Simulation summary

## inverse spinel magnesium indium oxide in Imma, no. 74
a fit to the RPA's screening (on r2SCAN's bands) results
screening parameter: 1.38 Å⁻¹